Simulation summary

ZrNb2WS8 (P3m1) was studied in optPBE-vdW, where its unit cell volume equals 248.2 Å³, its number of atoms in the cell equals 12 and its volume per atom equals 20.68 Å³.
Within DFT (PBEsol), Li2CuAl intermetallic (Pmmm) is found to have a unit cell volume of 54.40 Å³ and a number of formula units Z of 1.
Within r2SCAN+rVV10, SnGe2Si (I-42d) is found to have a unit cell volume of 390.4 Å³ and a number of formula units Z of 4.
Within DFT-LDA, cesium sodium sulfide (Cs3NaS2) (P-4m2) is found to have a unit cell volume of 221.7 Å³ and a number of formula units Z of 1.
Within r2SCAN meta-GGA, SnSiS4 (I-4) is found to have a unit cell volume of 304.8 Å³ and a number of atoms in the cell of 12.
Within r2SCAN meta-GGA, zirconium nickel silicide (Zr3Ni4Si4) (Immm) is found to have a unit cell volume (Z = 2) of 321.2 Å³.
Within DFT (PBE), cobalt platinum boride (CoPtB2) (Amm2) is found to have a unit cell volume of 74.96 Å³, a number of formula units Z of 2 and a volume per atom of 9.371 Å³.
yttrium lutetium phosphide (Y4LuP5) (I4/m) was studied in r2SCAN meta-GGA, where its unit cell volume (Z = 2) equals 451.4 Å³ and its volume per atom equals 22.57 Å³.
Within r2SCAN meta-GGA, hexagonal Fe2P is found to have a unit cell volume (9 atoms) of 98.55 Å³ and a volume per atom of 10.95 Å³.
C3S8 (P-1) was studied in r2SCAN+D3(BJ), where its unit cell volume (22 atoms) equals 448.1 Å³.
Within r2SCAN+rVV10, silver titanium niobium oxide (AgTiNbO5) (P-1) is found to have a unit cell volume (Z = 2) of 211.5 Å³.
Within r2SCAN meta-GGA, Ca2CuFeO3Se (P4/nmm) is found to have a unit cell volume of 225.6 Å³ and a number of formula units Z of 2.
Ba11Fe6O8(AsO4)8 (C2) was studied in r2SCAN meta-GGA, where its unit cell volume equals 2094 Å³ and its number of atoms in the cell equals 130.
Within Vashishta (force field), SiO2 (Pna21) is found to have a unit cell volume (Z = 4) of 169.2 Å³.
Within DFT (PBEsol), PtAu intermetallic (P63/mmc) is found to have a unit cell volume of 63.88 Å³ and a number of atoms in the cell of 4.
Within PET-OMat-S (machine-learned potential), zirconium titanium nitride (ZrTi3N4) (C2/m) is found to have a unit cell volume of 164.8 Å³ and a number of atoms in the cell of 16.
Within HSE06 hybrid DFT, SrMo2Si2C (P4/mmm) is found to have a unit cell volume (6 atoms) of 97.96 Å³ and a volume per atom of 16.33 Å³.
Within DFT (PBEsol), GeCSi10 (Cm) is found to have a unit cell volume (Z = 2) of 442.9 Å³.
Within DFT (PBEsol), normal spinel CuGa2O4 is found to have a unit cell volume (Z = 8) of 577.5 Å³.
LiBSe2 (I-42d) was studied in PBEsol+D3(BJ), where its unit cell volume (Z = 4) equals 269.6 Å³.
Within PET-MAD-S 1.6 (machine-learned potential), radium lanthanum molybdenum oxide (Ra2LaMoO6) (Fm-3m) is found to have a unit cell volume (40 atoms) of 657.5 Å³.
Within DFT (PBEsol), Cu5NiSn2 intermetallic (R3m) is found to have a unit cell volume (hexagonal axes, Z = 3) of 325.5 Å³.
ZrGeO4 (P4/mmm) was studied in SevenNet-l3i5 (machine-learned potential), where its unit cell volume (Z = 1) equals 63.04 Å³.
Ga2AlInP4 (Cm) was studied in GFN1-xTB (tight binding), where its unit cell volume equals 377.2 Å³ and its number of atoms in the cell equals 16.
4H-ZnSe was studied in Stillinger-Weber (force field), where its unit cell volume (Z = 4) equals 182.2 Å³.
Nb11WSi11B (Amm2) was studied in r2SCAN meta-GGA, where its unit cell volume (48 atoms) equals 716.2 Å³ and its volume per atom equals 14.92 Å³.
Within DFT (PBEsol), WNb2Mo3Co7 intermetallic (R3m) is found to have a unit cell volume (hexagonal axes) of 491.1 Å³ and a number of formula units Z of 3.
titanium molybdenum arsenide (TiMo3As4) (Pm) was studied in r2SCAN meta-GGA, where its unit cell volume equals 131.8 Å³ and its number of formula units Z equals 1.
Within r2SCAN meta-GGA, beryllium gallium oxide (BeGa2O4) (Fd-3m) is found to have a unit cell volume (56 atoms) of 501.8 Å³.
Within rev-vdW-DF2, In2SbBr (P-6m2) is found to have a unit cell volume (Z = 2) of 273.1 Å³.
Co2Ni2As3P (Pmm2) was studied in DFT (PBEsol), where its unit cell volume (8 atoms) equals 105.5 Å³ and its volume per atom equals 13.19 Å³.
AuLi4 intermetallic (I4/mmm) was studied in DFT (PBEsol), where its unit cell volume equals 168.0 Å³ and its number of atoms in the cell equals 10.